compound & system & functional & remark & standard deviation over sites of the vertical charge transition level above the VBM, charge +2 to +1 [eV] \\
\hline
a-HfSiO₄ & interstitial B atom & hybrid DFT (HSE06) & this method missed its lab check; a learned potential made the glass; only 2 of 6 sites gave a value & 0.38 \\